Computed values

YSbSe$_3$ (P2$_1$/m) | HSE06 + SOC | undoped Seebeck coefficient (best conducting, 600 K) -748 μV/K | undoped Seebeck coefficient (best conducting, 900 K) -486 μV/K | undoped Seebeck coefficient (second, 600 K) 186 μV/K | undoped Seebeck coefficient (second, 900 K) 91 μV/K | undoped Seebeck coefficient (third, 600 K) 1065 μV/K | undoped Seebeck coefficient (third, 900 K) 766 μV/K
diamond-cubic Ge, aluminum–bismuth defect pair (Al$_{Ge}$–Bi$_{Ge}$) | r²SCAN | lowest energy found relative to the nearest pair (charge 0, 4.01 Å apart) 0.15 eV | lowest energy found relative to the nearest pair (charge 0, 4.71 Å apart) 0.16 eV | lowest energy found relative to the nearest pair (charge 0, 5.68 Å apart) 0.21 eV
Li$_9$NTe$_3$ (Pm-3m) | r²SCAN | mean electron effective mass 0.32 m_e
NiAl$_{14}$ (P4$_2$/mnm) | r²SCAN | volume 16 Å³/atom
RuGa (Immm) | PET-MAD-S 1.6 (machine-learned potential) | shear modulus (Hill average) 68.55 GPa | Young's modulus (Hill average) 182.8 GPa | Poisson's ratio (Hill average) 0.333 | longitudinal speed of sound in a polycrystal 5.250 km/s | transverse speed of sound in a polycrystal 2.626 km/s | elastic Debye temperature 361.6 K
LaAg$_5$Te$_4$ (C2/m) | r²SCAN | mean distance from the Te site to its first shell of neighbours 2.905 Å
Ga$_5$Si$_2$As$_5$ (P-42$_1$c) | r2SCANh | net magnetic moment 0.0 μB/atom
Cs$_2$Rb$_2$HgSb$_2$ (R-3m) | GGA-PBEsol | mean electron effective mass 0.27 m_e
Ag4CuAuV2Te8 (I-4m2) | rSCAN (remark: doubtful: it includes the strain energy of another functional's geometry) | energy of mixing from Ag2CuVTe4 and Ag2AuVTe4 in the P-42m structure 1.557 meV/atom
TiNiAl$_2$ (Cmcm) | PET-OMAD-S (machine-learned potential) | bulk modulus 128 GPa
Ca2Rh5ZnB2 (P4/mbm) | r²SCAN | states at the Fermi level per eV per atom of its element (Ca 3d) 0.12 | states at the Fermi level per eV per atom of its element (Rh 4d) 0.37 | states at the Fermi level per eV per atom of its element (Zn 3d) 0.017 | states at the Fermi level per eV per atom of its element (B 2p) 0.21
La$_2$AgSn$_8$ (P4/mmm) | r²SCAN | reflectance (450 nm) 66 % | reflectance (550 nm) 72 % | reflectance (633 nm) 76 % | reflectance (650 nm) 76 %